We ran DFT-HSE06 on Rb6AuI2Br3 in C2/m and found that its calculated Eg (direct) is 4.03 eV, its calculated band gap with SOC is 3.95 eV and its calculated minimum vertical band gap in the presence of SOC is 3.97 eV. When Zn2SiS4 in I-4 is calculated with DFT-HSE06, the calculated Eg (direct) is 3.97 eV. When C13H13NO2 in P21 is calculated with DFT-HSE06, the calculated Eg (direct) is 3.81 eV and the calculated band gap with SOC is 3.71 eV. When orthorhombic MnCaGe in Pnma is calculated with DFT-r2SCAN, the calculated Eg (direct) is 0.68 eV.